Simulation summary

At the revPBE level, LiCa₃OsO₆ (space group R-3c, rhombohedral) shows a unit cell volume (hexagonal axes, 66 atoms) of 842.2 Å³.
According to DFT-HSE06, C15 NbCr2 (space group Fd-3m) has a cell volume V of 324.2 Å³, a number of formula units Z of 8 and a volume per atom of 13.51 Å³.
According to DFT-r2SCAN, MgCuGa (space group Imma) has a cell volume V of 184.3 Å³ and a number of atoms in the cell of 12.
According to DFT-HSE06, PdGaO₂ (space group R-3m, rhombohedral) has a volume of the conventional unit cell (hexagonal axes) of 135.0 Å³ and a number of atoms in the cell of 12.
At the DFT-PBEsol level, InGa₂N₂Sb (space group Imm2, orthorhombic) shows a cell volume of 204.0 Å³ and a number of formula units Z of 2.
At the DFT-r2SCAN level, DyVO4 (space group I41/amd) shows a volume of the conventional unit cell of 319.7 Å³ and a number of formula units Z of 4.
According to rVV10, C20H8F2Mn2O8S2 (space group P-1) has a unit cell volume (42 atoms) of 533.3 Å³.
At the DFT-PBEsol level, Pt3Zn3Ge2 (space group R3m) shows a unit-cell volume (hexagonal axes, Z = 3) of 389.0 Å³.
At the HSE06+D3 level, Pb₂₃MgO₂₄ (space group Amm2, orthorhombic) shows a cell volume V of 1822 Å³, a number of formula units Z of 2 and a volume per atom of 18.98 Å³.
According to DFT-r2SCAN, Ni₂Co₂SeS₇ (space group P1, triclinic) has a unit cell volume of 181.0 Å³, a number of atoms in the cell of 12 and a volume per atom of 15.08 Å³.
According to SevenNet-0 (machine-learned potential), HfCo₂Si₂ (space group I4/mmm, tetragonal) has a unit-cell volume (Z = 2) of 133.8 Å³ and a volume per atom of 13.38 Å³.
According to DFT-r2SCAN, beta-gallium sesquioxide has a cell volume (20 atoms) of 210.0 Å³ and a volume per atom of 10.50 Å³.
At the DFT-r2SCAN level, CoPd₂RuGe₈ (space group C2, monoclinic) shows a unit cell volume of 387.1 Å³ and a number of atoms in the cell of 24.
At the r2SCAN+D3(BJ) level, InGa₃S₄ (space group Cm, monoclinic) shows a volume of the unit cell (16 atoms) of 363.0 Å³.
At the DFT-PBE level, CrNbC₂ (space group P-6m2, hexagonal) shows a cell volume (Z = 1) of 39.96 Å³.
At the DFT-r2SCAN level, PbSnWO₆ (space group P-31c, trigonal) shows a unit cell volume (18 atoms) of 261.9 Å³.
At the DFT-r2SCAN level, NiZnTe (space group F-43m, cubic) shows a cell volume V of 211.1 Å³, a number of formula units Z of 4 and a volume per atom of 17.59 Å³.
At the SevenNet-l3i5 (machine-learned potential) level, Ca₃Mg₂AgTl₆Al₃ (space group F222, orthorhombic) (remark: doubtful: it relaxed to a cell whose proportions differ from the given one's by over 8%) shows a volume of the unit cell (60 atoms) of 1567 Å³ and a volume per atom of 26.11 Å³.
According to DFT-r2SCAN, Cs₂IBr (space group R-3m, rhombohedral) has a unit cell volume (hexagonal axes, 12 atoms) of 644.9 Å³.
At the SevenNet-l3i5 (machine-learned potential) level, LaLuO₃ (lanthanum lutetium oxide) (space group P3m1, trigonal) shows a conventional cell volume of 73.70 Å³ and a number of atoms in the cell of 5.
At the DFT-PBEsol level, Zn₃Si₂GeC₃S₃ (space group P31m, trigonal) shows a unit cell volume of 170.4 Å³ and a number of formula units Z of 1.
At the DFT-r2SCAN level, Pb3In2O5F2 (space group I4/mmm) shows a unit cell volume of 377.9 Å³, a number of atoms in the cell of 24 and a volume per atom of 15.75 Å³.
At the DFT-r2SCAN level, Rb3AsS4 (space group Pnma) shows a cell volume V of 1003 Å³, a number of atoms in the cell of 32 and a volume per atom of 31.35 Å³.
According to DFT-HSE06, Pd₈In (space group I4/mmm, tetragonal) has a cell volume (18 atoms) of 276.6 Å³.
At the DFT-HSE06 level, MoC (space group F-43m) shows a cell volume (8 atoms) of 99.90 Å³.
At the DFT-HSE06 level, Zr₄Ti₄CuAg₃ (space group I4mm, tetragonal) shows a volume of the conventional unit cell of 450.1 Å³ and a number of atoms in the cell of 24.
At the DFT-r2SCAN level, Cu₂SO₃ (space group P2₁/c, monoclinic) shows a conventional cell volume of 273.8 Å³ and a number of atoms in the cell of 24.
According to DFT-PBEsol, ScNbC₂ (space group R-3m, rhombohedral) has a unit cell volume (hexagonal axes, 12 atoms) of 137.2 Å³ and a volume per atom of 11.44 Å³.
According to DFT-PBEsol, PbCdSn₂TeSe₃ (space group Pmm2, orthorhombic) has a unit cell volume (Z = 1) of 216.3 Å³ and a volume per atom of 27.03 Å³.
At the r2SCAN+rVV10 level, SrCuAsF (space group P4/nmm) shows a volume of the unit cell of 142.6 Å³ and a number of atoms in the cell of 8.
According to DFT-r2SCAN, Hf5Al3 (space group P63/mcm) has a conventional cell volume of 321.9 Å³ and a number of formula units Z of 2.
At the DFT-r2SCAN level, Fe5CoNi4 (space group P4/m) shows a unit-cell volume of 112.6 Å³ and a number of atoms in the cell of 10.